orthorhombic ordered BeMgS<sub>0.5</sub>Te<sub>1.5</sub> [Pmm2] / BLYP+D4 / softest optical mode frequency at q = 0 (negative if unstable): 40.97 1/cm / mean electronic dielectric constant ε<sub>∞</sub>: 5.924 / mean long-wavelength refractive index: 2.434
crystalline NbTa/amorphous ZrO<sub>2</sub> interface, with 2 O/nm² at the interface / r2SCAN with HSE06 band edges (remark: a learned potential made the glass; doubtful) / Schottky barrier height for holes: 4.007 eV
tetragonal Ba<sub>5</sub>Hf<sub>4</sub>S<sub>13</sub> [I4/mmm] / HSE06+SOC / Seebeck coefficient S of the undoped material at 900 K: -552 μV K⁻¹
tetragonal ordered In<sub>0.75</sub>Al<sub>0.25</sub>Sb [I-42m], v<sub>Sb</sub> center, at the defect's most favorable μ limit / r2SCAN+rVV10 with HSE06 band edges (remark: further charges may be stable) / defect formation energy at the valence band maximum (q = -3): 4.31 eV
tetragonal FeSiZr<sub>4</sub> [P4/mcc] / DFT-r2SCAN / ħω_p: 2.43 eV / root-mean-square Fermi velocity: 2.82 ×10⁵ m/s / ρ·λ: 26.8 ×10⁻¹⁶ Ω m² / smallest principal plasma frequency: 1.90 eV / max. plasma freq.: 3.24 eV / resistivity–mean free path product along the best axis: 17.1 ×10⁻¹⁶ Ω m²
rhombohedral GeO<sub>3</sub>Sn [R-3], +2% axial strain in the [11-20] direction / r2SCAN-L / m<sub>h</sub>* (harmonic average over directions): 0.553 m_e
beta-hafnium oxide phosphate, valence-band holes / r2SCAN+SOC / thermopower at room temperature for a doping level of 1e+18 cm⁻³: 678 μV K⁻¹ / thermopower at room temperature for a doping level of 1e+19 cm⁻³: 480 μV K⁻¹ / thermopower at room temperature for a doping level of 1e+20 cm⁻³: 283 μV K⁻¹ / thermopower at room temperature for a doping level of 1e+21 cm⁻³: 103 μV K⁻¹
tetragonal AgBaS<sub>4</sub>Te<sub>2</sub> [I-42m] / r2SCAN+rVV10 / interband ε<sub>2</sub> at 3 eV: 4.4 / interband ε<sub>2</sub> at 5 eV: 6.2
triclinic CuP<sub>10</sub> [P-1], conduction-band electrons / HSE06+SOC / thermopower at room temperature for a doping level of 1e+18 cm⁻³: -542 μV K⁻¹ / thermopower at room temperature for a doping level of 1e+19 cm⁻³: -345 μV K⁻¹ / thermopower at room temperature for a doping level of 1e+20 cm⁻³: -159 μV K⁻¹ / thermopower at room temperature for a doping level of 1e+21 cm⁻³: -31 μV K⁻¹
CsCaCl3 [P4/mbm] / DFT-r2SCAN / a-axis lattice constant: 7.647 Å / unit cell dimension c: 5.414 Å / ρ: 2.930 g cm⁻³ / mean distance to the closest neighbouring atom: 2.913 Å / average nearest-neighbor distance around Cl (CN = 2): 2.707 Å; vs observed: CsCaCl3 (Pm-3m): density 2.9 g/cm³
CaPdAgGe2 [I-4m2], (001) surface, ending in half a plane of Ge over Ca and, on the other side, ending in half a plane of Ge over PdAg / DFT-r2SCAN / γ<sub>avg</sub>: 1.06 J/m^2 / isotropic part of the mean tensile surface stress: 0.6 N/m
orthorhombic In<sub>2</sub>IrO<sub>6</sub> [Pnnm] / DFT-r2SCAN / bulk modulus divided by modulus of rigidity: 2.65 / v<sub>l</sub>: 4.97 km/s / v<sub>t</sub>: 2.49 km/s / average sound speed v<sub>avg</sub>: 2.79 km/s / Debye temperature T<sub>D</sub>: 351 K / κ<sub>L</sub>,min: 0.99 W/(m K)
monoclinic Pd<sub>3</sub>Se<sub>4</sub> [C2/m], start: r²SCAN / G₀W₀@r2SCAN / τ<sub>e</sub> at 2 eV (G₀W₀): 2.7 fs / G₀W₀ IMFP for 2 eV electrons: 0.9 nm / inelastic lifetime τ of 2 eV holes in the G0W0 approximation: 5.9 fs / hole IMFP at 2 eV (G0W0): 1.9 nm / G₀W₀ IMFP for 5 eV electrons: 2.5 nm
orthorhombic YAlO<sub>3</sub> (yttrium orthoaluminate) [Imma], -1% axial strain in the [100] direction / SCAN+rVV10 / energy difference ΔE with respect to the unstrained lattice: 1.345 meV atom⁻¹ / axial stress under uniaxial loading (tensile positive): -3.787 GPa
orthorhombic BeHgS<sub>2</sub>(100) slab [Pmn2<sub>1</sub>], 7.4-Å-thick slab / vdW-DF3-opt1 / surface electron affinity: 4.36 eV
tetragonal AgIn<sub>5</sub>Se<sub>4</sub>Te<sub>4</sub> [P-42m] / r2SCAN+rVV10 / in-plane (ab) hole effective mass: 0.61 m_e / hole effective mass along c: 13 m_e